Simulation summary

r2SCAN gives rhombohedral TiNbMn4 [R3m, #160] a conventional cell volume (hexagonal axes, Z = 3) of 253.4 Å³.

PBE gives monoclinic AuScO3 [C2/c, #15] a unit cell volume (20 atoms) of 267.2 Å³.